Calculated properties

With EV93, we obtain for AgBaN in C2/c (+2.4% uniaxial strain parallel to [010]) a calculated smallest direct gap of 0.701 eV.

Calculations on CuS<sub>2</sub>Sc<sub>5</sub>Se<sub>6</sub> in R3m ((0001)-plane biaxial strain: +0.5%) with N12-SX yield a calculated smallest direct gap of 1.884 eV.

Calculations on AsB<sub>4</sub>PSb<sub>2</sub> in Pmm2 with B1WC yield a calculated smallest direct gap of 1.091 eV.

With DFT (r2SCAN), we obtain for CsKMgPb in P2<sub>1</sub>/m a calculated smallest direct gap of 0.539 eV.

With N12, we obtain for gallium niobate in F-43m (+0.75% uniaxial strain parallel to [110]) a calculated smallest direct gap of 5.441 eV.

With WC, we obtain for Ba<sub>2</sub>GaO<sub>6</sub>Sb in Fm-3m a calculated smallest direct gap of 0.398 eV.

Calculations on Cs<sub>2</sub>S<sub>3</sub>Si in C2/m with DFT (PBEsol) yield a calculated smallest direct gap of 2.959 eV.

With hybrid DFT (HSE06), we obtain for BrHSTl<sub>2</sub> in P2<sub>1</sub>/m ([100] axis strained by +2%, remaining dimensions unchanged) a calculated smallest direct gap of 2.549 eV.

With M06-SX, we obtain for W2Se3Te in P3m1 (+1.5% biaxial strain in the (0001) plane) a calculated smallest direct gap of 1.373 eV.

With r2SCAN+D3(BJ), we obtain for wurtz-kesterite copper zinc silicon sulfide a calculated smallest direct gap of 2.227 eV. Experimentally, Cu2ZnSiS4 (wurtz-stannite, Pmn21) has a smallest direct gap of 3.48 eV (single crystal, E parallel to c, extrapolated to 0 K, piezoreflectance).

Calculations on bismuth oxyselenide in I4/mmm with WC yield a calculated smallest direct gap of 1.445 eV.

Calculations on rhombohedral potassium niobate (-0.75% uniaxial strain parallel to [1-100]) with HSEsol yield a calculated smallest direct gap of 4.338 eV.

With DFT (PBEsol), we obtain for CuGa<sub>2</sub>LiSe<sub>4</sub> in I-4 a calculated smallest direct gap of 0.931 eV.

With rVV10, we obtain for a sheet of Mo2S2SeTe in C2/m (1 layer) a calculated smallest direct gap of 1.376 eV.

With DFT (r2SCAN), we obtain for AlN<sub>2</sub>Sc in C2/m a calculated smallest direct gap of 2.127 eV.

With hybrid DFT (HSE06), we obtain for Au2S in Pn-3m (+0.8% uniaxial strain along [111]) a calculated smallest direct gap of 3.005 eV, an energy relative to the unstrained structure of 0.111 meV atom⁻¹ and a uniaxial stress (tension positive) of 0.183 GPa.

Calculations on InAlBP3 in #8 (in the InAlBAs3 lattice) with DFT (r2SCAN) yield a calculated smallest direct gap of 1.154 eV.

With hybrid DFT (HSE06), we obtain for Ti3Pd3Ge2Si in Imm2 a calculated smallest direct gap of 1.219 eV.

With DD-RSH-CAM, we obtain for gamma-magnesium orthosilicate (-1.5% uniaxial strain parallel to [111]) a calculated smallest direct gap of 9.252 eV. Experiment gives unstrained Mg2SiO4 (forsterite, olivine, Pnma) a band gap of 8.8 eV (approximate).

Calculations on MgAgAs-type AuScSn with HSEsol yield a calculated smallest direct gap of 1.713 eV.

Calculations on AlIn<sub>7</sub>P<sub>8</sub> in Amm2 with hybrid DFT (HSE06) yield a calculated smallest direct gap of 1.675 eV.

Calculations on AlInPSb in P-4m2 with B3LYP yield a calculated smallest direct gap of 1.204 eV.

With GW (G0W0@PBE), we obtain for rock-salt NaF in Fm-3m a calculated smallest direct gap of 10.56 eV. When it is measured, the band gap is 11.5 eV (approximate value).

Calculations on Al2GeS in I-42d (-1% biaxial strain in the (110) plane) with hybrid DFT (HSE06) yield a calculated smallest direct gap of 2.056 eV, an energy relative to the unstrained structure of 2.031 meV atom⁻¹ and a mean in-plane stress (negative in compression) of -1.493 GPa.

Calculations on O<sub>9</sub>PbSn<sub>2</sub>Sr<sub>3</sub> in P-3m1 (at 16 gigapascals) with hybrid DFT (HSE06) yield a calculated smallest direct gap of 3.388 eV.

Calculations on CdPb<sub>3</sub>SnTe<sub>5</sub> in R3m (biaxially strained by +1.6% in the (0001) plane, cell otherwise fixed) with hybrid DFT (HSE06) yield a calculated smallest direct gap of 1.027 eV.

With r2SCAN-L, we obtain for AlB<sub>2</sub>In<sub>2</sub>N<sub>5</sub> in Cm a calculated smallest direct gap of 1.458 eV.

With DFT (r2SCAN), we obtain for LiSe<sub>3</sub>Ta in R3c a calculated smallest direct gap of 1.131 eV.

With rev-vdW-DF2, we obtain for yttrium indium oxide in Pnma ((001)-plane biaxial strain: -1.5%) a calculated smallest direct gap of 2.857 eV.

Calculations on GaNaO<sub>4</sub>Sn in I-4 with DFT (LDA) (remark: doubtful: it relaxed to a cell whose proportions differ from the given one's by over 8%) yield a calculated smallest direct gap of 2.243 eV.

With mTASK, we obtain for Cd<sub>4</sub>S<sub>2</sub>SeTe in P-4m2 a calculated smallest direct gap of 2.064 eV.

Calculations on zeta-niobium pentoxide with DFT (PBEsol) yield a calculated smallest direct gap of 2.741 eV. Experimentally, Nb2O5 (orthorhombic, Pbam) has a band gap of 3.5 eV.